First-principles data

* tetragonal ordered AgI0.5Br0.5 [P4/mmm, tetragonal]: AFQMC on cohesion (against r2SCAN+rVV10) correction by AFQMC to the cohesive energy -0.11 eV per atom
* rhombohedral boron subphosphide [R-3m, rhombohedral]: AFQMC on cohesion (against r2SCAN) correction by AFQMC to the cohesive energy -0.16 eV per atom
* Li2BaCaN2 [P-4m2]: AFQMC on cohesion (against r2SCAN) correction by AFQMC to the cohesive energy -0.06 eV per atom
* CaB2C2 [I4/mcm]: AFQMC on cohesion (against r2SCAN) correction by AFQMC to the cohesive energy -0.22 eV per atom